Calculated properties

[r2SCAN meta-GGA] rocksalt scandium bismuthide [Fm-3m, no. 225]: conventional cell volume = 217.3 Å³, number of formula units Z = 4